DFT results

AlSbO4 in I41md was studied in DFT (r2SCAN), where its volume of the unit cell equals 245.0 Å³ and its number of atoms in the cell equals 24.

Ti₃SnC₂Se₂ in P3m1, no. 156 was studied in DFT (r2SCAN), where its volume of the unit cell equals 125.1 Å³ and its number of formula units Z equals 1.

Within DFT (r2SCAN), Sr2ZnTeO6 in C2/m is found to have a volume of the unit cell (Z = 2) of 251.0 Å³.

spinel Fe₂MnO₄ in Fd-3m, no. 227 was studied in r2SCAN+D3 (remark: D3 may have made this false), where its volume of the unit cell equals 600.3 Å³ and its number of formula units Z equals 8.

Within DFT (r2SCAN), Pd5Zn2Cu in I4/mmm is found to have a volume of the unit cell of 225.3 Å³ and a number of formula units Z of 2.

Within PET-OMat-S (machine-learned potential), FeTiSr₂O₆ in P4/mmm, no. 123 is found to have a volume of the unit cell of 121.1 Å³, a number of atoms in the cell of 10 and a volume per atom of 12.11 Å³.

Within DFT (r2SCAN), Ti₆CsGe₆Te₆ in Fmmm, no. 69 is found to have a volume of the unit cell of 2035 Å³, a number of formula units Z of 4 and a volume per atom of 26.77 Å³.

Within SCAN, Al₂Hg₂ScBa in P-3m1, no. 164 is found to have a volume of the unit cell of 147.2 Å³ and a number of atoms in the cell of 6.

Ga₂Nb₃Zr₃ in Pmm2, no. 25 was studied in DFT (PBEsol), where its volume of the unit cell equals 146.4 Å³ and its number of atoms in the cell equals 8.

Within DFT (r2SCAN), TiTaAuN in P-3m1 is found to have a volume of the unit cell (Z = 2) of 111.6 Å³.

Ga₄SbN₃ in P6₃mc, no. 186 was studied in PET-OMat-S (machine-learned potential), where its volume of the unit cell equals 249.0 Å³ and its number of atoms in the cell equals 16.

Within r2SCAN+rVV10, AuCs in P-62m, no. 189 is found to have a volume of the unit cell of 239.4 Å³, a number of atoms in the cell of 6 and a volume per atom of 39.90 Å³.

Within vdW-DF3-opt1, AlAuNb₂ in I4/mmm, no. 139 is found to have a volume of the unit cell (Z = 2) of 132.7 Å³ and a volume per atom of 16.59 Å³.

Within hybrid DFT (HSE06), Rh3PtAl4 in Pmmm is found to have a volume of the unit cell of 107.4 Å³ and a number of formula units Z of 1.

GeSi7 in I-42m was studied in DFT (LDA), where its volume of the unit cell equals 324.3 Å³ and its number of atoms in the cell equals 16.

Within DFT (PBE), Bi₂CuAgLi₄ in R3m, no. 160 is found to have a volume of the unit cell (hexagonal axes) of 450.3 Å³ and a number of atoms in the cell of 24.

GaInAs2 in R-3m was studied in DFT (r2SCAN), where its volume of the unit cell (hexagonal axes) equals 251.1 Å³ and its number of formula units Z equals 3.

Mg11ZnSe12 in P3m1 was studied in r2SCAN+rVV10, where its volume of the unit cell equals 1449 Å³ and its number of formula units Z equals 3.

Within hybrid DFT (HSE06), Zn₆Au₂CuTa₃ in Cmmm, no. 65 is found to have a volume of the unit cell (24 atoms) of 372.4 Å³.

CaSO₄ in I-42m, no. 121 was studied in r2SCAN+rVV10, where its volume of the unit cell (12 atoms) equals 147.7 Å³.

Pd5InSe in P4/mmm was studied in PET-MAD-S 1.6 (machine-learned potential), where its volume of the unit cell (Z = 1) equals 116.0 Å³.

Within hybrid DFT (HSE06), Y2OsPt3Si4 in P-4m2 is found to have a volume of the unit cell (10 atoms) of 167.7 Å³.

LiNaSe₂ in P3m1, no. 156 was studied in DFT (LDA), where its volume of the unit cell equals 334.7 Å³ and its number of formula units Z equals 4.

CaMn2Si2C in P4/mmm was studied in DFT (r2SCAN), where its volume of the unit cell equals 85.98 Å³ and its number of formula units Z equals 1.

Within hybrid DFT (HSE06), BiFeSbF₈ in Cm, no. 8 is found to have a volume of the unit cell (22 atoms) of 332.3 Å³ and a volume per atom of 15.10 Å³.

GaCr₄Mo in F-43m, no. 216 was studied in r2SCAN+rVV10, where its volume of the unit cell equals 300.7 Å³, its number of formula units Z equals 4 and its volume per atom equals 12.53 Å³.

Ag2In2SeS3 in C2 was studied in DFT (r2SCAN), where its volume of the unit cell equals 406.2 Å³ and its number of formula units Z equals 2.

ThNF in R-3m, no. 166 was studied in hybrid DFT (HSE06), where its volume of the unit cell (hexagonal axes) equals 281.0 Å³ and its number of formula units Z equals 6.

Within PET-MAD-S 1.6 (machine-learned potential), Ga₂PSb in P-4m2, no. 115 is found to have a volume of the unit cell of 97.29 Å³ and a number of formula units Z of 1.

Within DFT (r2SCAN), In₂Pd₉Zr in P4/mmm, no. 123 is found to have a volume of the unit cell of 192.0 Å³, a number of atoms in the cell of 12 and a volume per atom of 16.00 Å³.

Within DFT (PBEsol), Al8C2S3O5 in P1 is found to have a volume of the unit cell (18 atoms) of 260.8 Å³ and a volume per atom of 14.49 Å³.

AlIn₃Zn₄Sr₂ in P-4m2, no. 115 was studied in DFT (r2SCAN), where its volume of the unit cell equals 230.2 Å³, its number of formula units Z equals 1 and its volume per atom equals 23.02 Å³.